Task: estimate the r²SCAN result for PbTe5O11 (C2/c).
Answer: E_f -1.11 eV per atom

Q: What does r²SCAN give for tetragonal K2Nd2OTe2 (I4/mmm) (remark: 4f levels left out)?
A: The theoretical bandgap is 0.00 eV.

Task: estimate the PET-OMat-S (machine-learned potential) result for Ca2CoPt3 (C2/m).
Answer: volume 18.0 Å³/atom

Q: What does r2SCAN+rVV10 give for R-3m PdCoO2(01-12) on P21/c HfO2(11-1)?
A: The shortest interatomic distance across the interface is 1.86 Å and the interfacial dipole shift is 0.01 eV.

Q: What does r2SCAN+rVV10 give for amorphous Si89La11 oxynitride with 21% N (remark: a learned potential made the glass)?
A: The vibrational specific heat (harmonic, T = 100 K) is 0.216 kJ/(kg K), the vibrational specific heat (harmonic, T = 150 K) is 0.342 kJ/(kg K), the vibrational specific heat (harmonic, T = 200 K) is 0.448 kJ/(kg K), the vibrational specific heat (harmonic, T = 250 K) is 0.538 kJ/(kg K), the vibrational specific heat (harmonic, T = 300 K) is 0.614 kJ/(kg K) and the vibrational specific heat (harmonic, T = 400 K) is 0.729 kJ/(kg K).

Q: What does r2SCAN+rVV10 give for stannite Cu2ZnSiTe4 (I-42m)?
A: The F_vib(50 K) is 27 meV/atom, the F_vib(100 K) is 21 meV/atom, the F_vib(200 K) is -2 meV/atom, the F_vib(298 K) is -37 meV/atom, the F_vib(600 K) is -186 meV/atom and the F_vib(1000 K) is -444 meV/atom.

Task: estimate the r²SCAN result for a neutral missing titanium atom in monoclinic SrTi(PO4)2 (C2/c) (Ti-rich growth conditions).
Answer: E_f (unrelaxed) 18.09 eV and Δμ_tot 2 μ_B

Q: What does HSE give for monoclinic Ca2ScMoO6(001) surface (P2_1/c) (terminated by Ca2O2 over 2 O, from the bulk band edges)?
A: The surface EA is 1.97 eV.

Task: estimate the r2SCAN+DMFT at 600 K with a fixed double counting, paramagnetic result for cubic Co4Al3Ge (Im-3m) (double counting: fixed, kelvin: 600).
Answer: E_g (DMFT, paramagnetic) 0.0 eV

Q: What does r²SCAN give for monoclinic Sr2Pd3Sn2 (C2/m)?
A: The CIE L* is 75, the color coordinate a* is 2, the colour coordinate b* is 6 and the chroma (C*_ab) is 6.

Q: What does r2SCAN with HSE06 band edges give for interstitial oxygen in monoclinic MgGa4O7 (C2/c) (growth conditions most conducive to defect formation)?
A: The ΔE_f(q = +2) with the Fermi energy at the VBM is 0.90 eV, the ΔE_f(q = +1) with the Fermi energy at the VBM is 1.41 eV, the ΔE_f(q = 0) with the Fermi energy at the VBM is 2.97 eV, the ΔE_f(q = -1) with the Fermi energy at the VBM is 5.49 eV and the ΔE_f(q = -2) with the Fermi energy at the VBM is 8.56 eV.

Q: What does r²SCAN give for a crystalline AlRu/a-HfO2 stack, interfacial oxygen 7 nm⁻² (remark: a learned potential made the glass)?
A: The vacuum work function of the separated metal slab is 4.825 eV and the work per unit area to separate the interface without relaxation is 2.691 J/m².

Q: What does r²SCAN give for trigonal Nb3WFe8 (P3m1)?
A: The unscreened plasma frequency is 2.51 eV, the root-mean-square Fermi velocity is 2.04 ×10⁵ m/s, the λ × ρ_0 is 17.6 ×10⁻¹⁶ Ω m², the minimum plasma frequency is 2.17 eV, the ħω_p (max) is 2.67 eV and the electrical resistivity times electron mean free path (ρ·λ) for transport along the best axis is 15.7 ×10⁻¹⁶ Ω m².

In the lab, SrPd2As2 (ThCr2Si2 type, collapsed tetragonal, I4/mmm) shows a band gap of 0 eV (a metal, no gap).
Task: estimate the HSE result for tetragonal SrPd2As2 (I4/mmm).
Answer: theoretical bandgap 0.00 eV

Task: estimate the r2SCAN+rVV10 with HSE06 band edges result for Bi (01-12) on an AgTaF6 (102) substrate (remark: this method failed a lab check: a barrier's change between two metals on one substrate).
Answer: electron injection barrier 3.28 eV and hole injection barrier 1.91 eV

Task: estimate the r2SCAN+rVV10 result for TaRuCoMg (F-43m).
Answer: theoretical bandgap 0.00 eV

Q: What does r²SCAN give for orthorhombic CaYAu4 (Amm2)?
A: The resistivity × MFP, worst axis is 22.0 ×10⁻¹⁶ Ω m².

Q: What does r2SCAN+rVV10 give for tetragonal Ga2TeSe2 (I4_1md)?
A: The B_0 is 28 GPa.

Q: What does r2SCAN+rVV10 shifted to the HSE06 gap give for rhombohedral ordered Rb0.5Na0.5Br (R-3m)?
A: The index of refraction at 589 nm for light polarized perpendicular to the c-axis is 1.67 and the refractive index n_c at 589 nm is 1.68.

Q: What does r²SCAN give for MgPd2Al (P4/mmm)?
A: The shear modulus is 46.6 GPa, the elastic modulus (E) is 126 GPa, the Poisson coefficient is 0.35, the density ρ is 7.40 g/cm^3, the bulk modulus is 137 GPa and the Ranganathan–Ostoja-Starzewski anisotropy index is 2.2.

Q: What does GLLB-SC give for trigonal HfZr2S2Se4 (P3m1) (under biaxial strain of -1.5% in the (0001) plane)?
A: The theoretical bandgap is 0.71 eV.

Task: estimate the HSE result for a carbon-on-nitrogen substitution in monoclinic Ca5Si2N6 (C2/m) (4i position, fractional coordinates 0.36, 0, 0.07).
Answer: (+/0) defect level above the top of the valence band 0.16 eV, (+/0) defect level below the bottom of the conduction band 3.56 eV, (0/-) defect level above the top of the valence band 1.40 eV and (0/-) defect level below the bottom of the conduction band 2.32 eV

Q: What does r²SCAN give for orthorhombic Mg3Zn2Ga2 (Immm)?
A: The absolute value of eQV_zz/h at the gallium nucleus is 36.8 MHz and the highest pure quadrupole resonance frequency of gallium is 18.6 MHz.

Task: estimate the r²SCAN result for tetragonal VCoRhZn (P4mm).
Answer: CIE L* 80, color coordinate a* 2, colour coordinate b* -2 and chroma (C*_ab) 3